Calculated properties

Within DFT (r2SCAN), Hf₃TiIn₄ [No. 53] is found to have a sizes of spin moments (with spin-orbit coupling, Ti) of 1.20 μB.
Within DFT (r2SCAN), Fe2Pt9Au [P4/mmm] is found to have a sizes of spin moments (with spin-orbit coupling, Fe) of 3.55 μB and a net spin moment (with spin-orbit coupling) of 9.72 μB per formula unit.
Na₂NpSnS₄ [No. 10] was studied in DFT (r2SCAN), where its sizes of spin moments (with spin-orbit coupling, Np) equals 2.83 μB.
Within DFT (r2SCAN), FeOs₂Be₃ [No. 194] is found to have a sizes of spin moments (with spin-orbit coupling, Fe) of 1.98 μB and a sizes of spin moments (with spin-orbit coupling, Os) of 0.13 μB.
Li₂YbTaF₈ [No. 82] was studied in DFT (r2SCAN), where its sizes of spin moments (with spin-orbit coupling, Yb) equals 0.14 μB, its sizes of spin moments (with spin-orbit coupling, Ta) equals 0.59 μB and its net spin moment (with spin-orbit coupling) equals 1.08 μB per formula unit.
Ni₅Pt₄Cu₄ [No. 87] was studied in DFT (r2SCAN), where its sizes of spin moments (with spin-orbit coupling, Ni) equals 0.85 μB, its sizes of spin moments (with spin-orbit coupling, Pt) equals 0.22 μB and its net spin moment (with spin-orbit coupling) equals 4.79 μB per formula unit.
Sr₂NpPuN₄ [No. 10] was studied in DFT (r2SCAN), where its sizes of spin moments (with spin-orbit coupling, Np) equals 2.45 μB, its sizes of spin moments (with spin-orbit coupling, Pu) equals 3.66 μB, its sizes of spin moments (with spin-orbit coupling, N) equals 0.13 μB and its net spin moment (with spin-orbit coupling) equals 6.71 μB per formula unit.
Within r2SCAN+rVV10, CsRb2OsBr8 [P-1] is found to have a sizes of spin moments (with spin-orbit coupling, Os) of 1.27 μB.
OsO(PO4) [C2/c] was studied in DFT (r2SCAN), where its sizes of spin moments (with spin-orbit coupling, Os) equals 0.93 μB.
Within DFT (r2SCAN), Yb(CO₃)(OH) [No. 19] is found to have a sizes of spin moments (with spin-orbit coupling, Yb) of 0.86 μB and a net spin moment (with spin-orbit coupling) of 0.92 μB per formula unit.
Within DFT (r2SCAN), UReB₄ [No. 55] is found to have a sizes of spin moments (with spin-orbit coupling, U) of 1.05 μB.
Rb₃CePa₂Te₆ [No. 12] was studied in r2SCAN+rVV10, where its sizes of spin moments (with spin-orbit coupling, Ce) equals 1.21 μB, its sizes of spin moments (with spin-orbit coupling, Pa) equals 1.34 μB and its net spin moment (with spin-orbit coupling) equals 4.74 μB per formula unit.